DFT results

Formula & Symmetry & Theory & Calculated band gap [eV] \\
\hline
Mg3O2(OH)2 & P-3m1 & r2SCAN+rVV10 & 4.92 \\
Lu3NiPd2In3 & P-62m & r2SCAN & 0.00 \\